- Be4NbVN6 (P1, #1): r2SCAN volume of the conventional unit cell 108.0 Å³, number of atoms in the cell 12, volume per atom 9.000 Å³